Computed values

HSE06@PBE predicts that 2H-gallium monophosphide(11-20) surface (thickness t = 3.8 Å) has a surface ionisation energy of 6.28 eV. Experimentally, GaP (F-43m) has a surface ionisation energy of 6.05 eV.

PBE+D3(BJ) predicts that a 2D sheet of ordered In0.5Ga0.5Se0.5Te0.5 (parallel-stacked bilayer, Se on top of Ga) (remark: doubtful) has an ionisation energy of 4.82 eV.

TPSS gives a 2D sheet of tungsten(IV) telluride (two monolayers in the same orientation, tellurium above tellurium) an ionisation energy of 4.72 eV.

HSE06@PBE gives the neutral point defect Se_S in a sheet of WSSe (supercell size: 36 atoms) (remark: doubtful) an ionisation energy of 5.92 eV.

HSE06@PBE gives m-hafnium(IV) oxide(010) surface (thickness t = 7.8 Å) a surface ionisation energy of 5.00 eV.

r²SCAN+rVV10 gives niobium(IV) oxychloride(100) surface (space group C2) a surface ionisation energy of 6.28 eV.

DFT-LDA gives the (010) surface of GeSi2N4 (space group P21/m) (4.4 Å film) a surface ionisation energy of 6.30 eV.

HSE06 hybrid DFT predicts that the (100) surface of B2Te5 (space group I4/m) (7.6 Å film) has a surface ionisation energy of 5.38 eV.